[PET-OMat-S (machine-learned potential)] SrCa₂Ga₉ (No. 166): volume of the conventional unit cell (hexagonal axes, Z = 3) = 776.3 Å³
[DFT-PBEsol] MoNi3 (Pmmn): cell volume V (8 atoms) = 91.38 Å³
[DFT-PBEsol] BaSr₃F₈ (No. 221): cell volume V (12 atoms) = 201.3 Å³, volume per atom = 16.78 Å³
[DFT (r2SCAN)] Fe₅PdSb₄ (No. 8): unit cell volume (20 atoms) = 358.0 Å³